Crystal; Symmetry; Functional; Result
MoHoB4; Pbam; r2SCAN meta-GGA; "unit cell volume (24 atoms) 251.3 Å³; volume per atom 10.47 Å³"
AlYIn; P6_3/mmc; HSEsol+SOC; "unit cell volume 133.4 Å³; number of atoms in the cell 6"
CrRb4Se4; P4_2/nmc; r2SCAN+rVV10; unit cell volume (18 atoms) 635.4 Å³
Be2MgTe3; Cc; r2SCAN meta-GGA; unit cell volume (Z = 4) 624.5 Å³
GaPdLi2; F-43m; r2SCAN meta-GGA; "unit cell volume 221.4 Å³; number of formula units Z 4; volume per atom 13.84 Å³"
CdIn2S4 (cadmium indium sulfide); I-4; MACE-MPA-0+D3(BJ) (machine-learned potential); unit cell volume (14 atoms) 356.7 Å³
GaSO3Cl2F; P-1; r2SCAN+rVV10; "unit cell volume 298.9 Å³; number of atoms in the cell 16"
IrOs2Re2; R-3m; r2SCAN meta-GGA; "unit cell volume (hexagonal axes) 214.7 Å³; number of atoms in the cell 15"